r2SCAN meta-GGA gives intermetallic Ba6PdAg5 in Cmmm an imaginary part of the interband dielectric function at 3 eV of 10 and an imaginary part of the interband dielectric function at 5 eV of 4.5.
r2SCAN meta-GGA predicts that the rubidium actinium palladium oxide RbAcPd6O8 in Pm-3 has an imaginary part of the interband dielectric function at 3 eV of 6.8 and an imaginary part of the interband dielectric function at 5 eV of 5.0.
r2SCAN meta-GGA gives Y5PS5 in C2/m an imaginary part of the interband dielectric function at 3 eV of 2.2 and an imaginary part of the interband dielectric function at 5 eV of 6.6.
r2SCAN meta-GGA gives Ca5MgIn4 in P4/mmm an imaginary part of the interband dielectric function at 3 eV of 7.3 and an imaginary part of the interband dielectric function at 5 eV of 4.1.